Calculated properties

r2SCAN gives F6 In1 Li1 Mg1 in P321, trigonal a volume of the conventional unit cell (27 atoms) of 310.5 Å³.
EAM (force field) predicts that Ta1 W4 in I4/m, tetragonal has a volume of the conventional unit cell (Z = 2) of 162.0 Å³.
PBEsol predicts that Ti3C2F in P-4m2 has a volume of the conventional unit cell (6 atoms) of 67.50 Å³.
PBEsol gives Ge1 Li1 Ru1 Ta1 in F-43m, cubic a volume of the conventional unit cell of 221.8 Å³, a number of atoms in the cell of 16 and a volume per atom of 13.86 Å³.
r2SCAN gives Cs9Au7Sn2 in P-42m a volume of the conventional unit cell (Z = 2) of 1598 Å³ and a volume per atom of 44.40 Å³.
r2SCAN+rVV10 predicts that Ag2CdSnTe3S in Cm has a volume of the conventional unit cell (Z = 2) of 491.0 Å³ and a volume per atom of 30.69 Å³.
r2SCAN gives Ba1 F5 I1 Sn2 in Pmma, orthorhombic a volume of the conventional unit cell of 369.4 Å³, a number of formula units Z of 2 and a volume per atom of 20.52 Å³.
r2SCAN predicts that La2 O2 Pt1 in I4/mmm, tetragonal has a volume of the conventional unit cell of 200.1 Å³ and a number of formula units Z of 2.
PBE gives B1 Co1 Fe3 La1 in P6/mmm, hexagonal a volume of the conventional unit cell of 162.7 Å³, a number of formula units Z of 2 and a volume per atom of 13.56 Å³.
r2SCAN predicts that Al6 Cu1 Ti1 in Fm-3m, cubic has a volume of the conventional unit cell of 483.7 Å³ and a number of atoms in the cell of 32.
vdW-DF3-opt2 gives Pb4Se3Te in C2/m a volume of the conventional unit cell of 486.6 Å³, a number of formula units Z of 2 and a volume per atom of 30.41 Å³.
r2SCAN gives CoIn3 in P42/mnm a volume of the conventional unit cell (16 atoms) of 327.8 Å³.